| Formula | Symmetry | Theory | Remark | r$_{43}$^ion [pm/V] | r$_{32}$^ion [pm/V] | r$_{61}$^ion [pm/V] | r$_{12}$^ion [pm/V] | r$_{22}$^ion [pm/V] | r$_{41}$^ion [pm/V] |
|---|---|---|---|---|---|---|---|---|---|
| ZnAl$_{2}$Se$_{2}$S$_{2}$ | C2 | DFT (r2SCAN) | signs depend on the cell's orientation | 0.29 | 0.13 | -0.23 | -0.21 | 0.02 | -0.08 |